Computed values

When palladium diffusion via vacancies in orthorhombic Pd₂B in Pnnm (path: the easiest that leads in all three directions) is calculated with r²SCAN on a learned potential's paths, the migration barrier E_m for 3D percolation is 1.12 eV.